Calculated properties

According to r2SCAN+U+rVV10, (NH4)2CrCl5·H2O in Pnma has a unit cell volume of 904.4 Å³ and a number of atoms in the cell of 76. According to MACE-MPA-0 (machine-learned potential), In8N3As4Sb in P3m1 has a unit cell volume (Z = 1) of 392.3 Å³. At the r2SCAN+rVV10 level, CuSnF6 in P-1 shows a unit cell volume of 100.3 Å³ and a number of atoms in the cell of 8. According to DFT-PBEsol, Zn2In3 in P4/mbm, No. 127 has a unit cell volume of 213.3 Å³ and a number of atoms in the cell of 10. According to DFT-r2SCAN, Mn6GaC in R-3 has a unit cell volume (hexagonal axes) of 310.8 Å³ and a number of atoms in the cell of 24. At the HSE06+D3 level, TiS2 (titanium disulfide) in P63/mmc, No. 194 shows a unit cell volume of 109.6 Å³ and a number of formula units Z of 2. At the DFT-r2SCAN level, CsCl-type rhodium aluminide shows a unit cell volume (Z = 1) of 26.40 Å³. At the DFT-PBEsol level, AgAu3Hg4S4 in P-1, No. 2 shows a unit cell volume of 283.4 Å³, a number of atoms in the cell of 12 and a volume per atom of 23.62 Å³. At the MACE-MPA-0 (machine-learned potential) level, ZrGe2Si3N8 in Pm, No. 6 shows a unit cell volume (Z = 1) of 171.7 Å³ and a volume per atom of 12.26 Å³. At the r2SCAN+rVV10 level, Cs4NbSbS3 in R3m, No. 160 shows a unit cell volume (hexagonal axes) of 1083 Å³, a number of formula units Z of 3 and a volume per atom of 40.10 Å³. According to r2SCAN+U, Al2VO4 in P4122, No. 91 has a unit cell volume (Z = 4) of 267.7 Å³ and a volume per atom of 9.560 Å³. At the r2SCAN+U level, Mo2OF4 in Cc shows a unit cell volume (28 atoms) of 372.1 Å³ and a volume per atom of 13.29 Å³. At the r2SCAN+U+rVV10 level, MoPoCl2 in C2/m shows a unit cell volume (16 atoms) of 435.4 Å³. At the DFT-PBEsol level, MoV4Si3 in I4/mcm, No. 140 shows a unit cell volume of 417.5 Å³ and a number of formula units Z of 4. According to DFT (LDA), alpha-lithium iridate in C2/m, No. 12 has a unit cell volume (Z = 4) of 205.7 Å³ and a volume per atom of 8.570 Å³. According to SOGGA11, Ag2Al2SSe3 in C2, No. 5 has a unit cell volume of 390.4 Å³ and a number of formula units Z of 2.